{"compound": "MgBeTe2", "space_group": "Pna21", "method": "HSE06", "conventional cell volume (Z = 4) [Å³]": 441.0, "volume per atom [Å³]": 27.56}
{"compound": "CsCl-type LuIr", "method": "SCAN", "unit cell volume (Z = 1) [Å³]": 36.36, "volume per atom [Å³]": 18.18}
{"compound": "In4As3P", "space_group": "P-43m, no. 215", "method": "PBE", "conventional cell volume [Å³]": 232.7, "number of formula units Z": 1}
{"compound": "IrBS3", "space_group": "C2/m, no. 12", "method": "r²SCAN", "unit cell volume [Å³]": 301.8, "number of formula units Z": 4, "volume per atom [Å³]": 15.09}
{"compound": "In2AlPSb2", "space_group": "P3m1, no. 156", "method": "r²SCAN", "volume of the conventional unit cell (6 atoms) [Å³]": 179.7}
{"compound": "TiTaIr2", "space_group": "Pm, no. 6", "method": "LDA", "cell volume V (4 atoms) [Å³]": 60.21}
{"compound": "BaAcScHfO6", "space_group": "P-1, no. 2", "method": "r²SCAN", "unit cell volume (20 atoms) [Å³]": 284.4, "volume per atom [Å³]": 14.22}
{"compound": "LaCdSi", "space_group": "I41md, no. 109", "method": "PET-MAD-S 1.6 (machine-learned potential)", "volume of the conventional unit cell (Z = 4) [Å³]": 302.3}